According to r2SCAN+rVV10 with HSE06 band edges, P-43n Ag3PO4(110) on P-4m2 InGaAs2(100) [zincblende (110)] has a valence band step from the substrate to the film of -0.746 eV and a conduction band step from the substrate to the film of 0.463 eV.
At the r²SCAN level, LaNiAu intermetallic [P2₁/c, no. 14] shows an imaginary part of the interband dielectric function at 0.5 eV of 69, an imaginary part of the interband dielectric function at 0.75 eV of 39, an imaginary part of the interband dielectric function at 1 eV of 29, an imaginary part of the interband dielectric function at 1.25 eV of 28, an imaginary part of the interband dielectric function at 1.5 eV of 26 and an imaginary part of the interband dielectric function at 2 eV of 21.
According to r²SCAN, Zr₄Ni₃Rh intermetallic [Pmm2, no. 25] has a Ni–Ni nearest-neighbor distance of 2.62 angstrom, a minimum Zr–Ni interatomic distance of 2.68 angstrom and a minimum Zr–Rh interatomic distance of 2.69 angstrom.
At the HISS level, a neutral Mg monovacancy (next to 1 Ca, 12 Mg and 1 Pd) in CaMg₁₁Pd intermetallic [C2/m, no. 12] (52-site supercell) shows a density of states within about 0.4 eV of the Fermi energy of 0.397 states/eV per atom.
At the r2SCAN+rVV10 with HSE06 band edges level, a Si monovacancy in InSiTe [R3̄m, no. 166] (remark: further charges may be stable) shows a luminescence band width at room temperature for capture of an electron by the defect with charge -1 of 0.18 eV.
At the r²SCAN level, Y3Mg11 [Immm] shows an unscreened plasma frequency of 3.57 eV, an rms Fermi velocity ⟨v_F²⟩^(1/2) of 4.41 ×10⁵ m/s, a ρ·λ of 18.2 ×10⁻¹⁶ Ω m², a smallest intraband plasma frequency of 3.33 eV, a maximum plasma frequency of 3.83 eV and a resistivity scaling figure of merit ρλ for the best axis of 17.5 ×10⁻¹⁶ Ω m².
According to rev-vdW-DF2, La2WO6 [Pmn21] (-0.75% biaxial strain in the (001) plane) has a calculated electronic band gap of 2.84 eV.
At the HSE06 + spin-orbit coupling level, CB electrons in Ag₂S (disilver sulfide) [P2₁2₁2₁, no. 19] shows a largest ratio of power factor to scattering time at room temperature of 2.3 ×10¹⁰ W/(m K² s), a largest ratio of power factor to scattering time at 600 K of 4.6 ×10¹⁰ W/(m K² s) and a largest ratio of power factor to scattering time at 900 K of 7.2 ×10¹⁰ W/(m K² s).